{"compound": "Sc₂AlInN₄", "space_group": "No. 51", "system": "periodic 2/2 multilayer", "method": "PBEsol", "average distance from Al to its 6 nearest neighbors [Å]": 2.182}